Calculated properties

crystal	symmetry	functional	remark	magnetic moment per formula unit [μB]
Nd5Ta2O12	C2/m	r2SCAN	4f moments left out	0.00
YSc2Mg2	Cmcm	PBEsol	-	0.00
Am4Se7S	P1	r2SCAN	-	24.64
Li3BiTe3	R3c	r2SCAN+rVV10	-	0.00